fluorite zirconium oxide (110) surface by r²SCAN+rVV10 (remark: perhaps lowered by a distortion) -> surface energy 1.58 J/m² [observed: ZrO2 (amorphous): mean surface energy 0.7 J/m² (surface enthalpy, derived from calorimetric data)]
InLiMg (001) surface [Cmcm] by DFT-r2SCAN -> surface energy 0.71 J/m²
B2Ba2CdO6 (100) surface [C2/m], 8.5 Å film by DFT-PBEsol -> surface energy 0.72 J/m²
AlSiP3 [Pnma], (011) surface by DFT-r2SCAN -> surface energy 0.90 J/m²
AuVO3 [Pbcm], (100) surface by DFT-r2SCAN -> surface energy 0.05 J/m²
FeMn3 (100) surface [P4/mmm] by DFT-r2SCAN -> surface energy 2.12 J/m²
O8SeTe3 (100) surface [P-1], O termination above O and Te by r²SCAN+rVV10 -> surface energy 0.59 J/m²
DyCuPb [P63mc], (10-10) surface, ending in half a plane of Dy over CuPb by DFT-r2SCAN -> surface energy 1.43 J/m²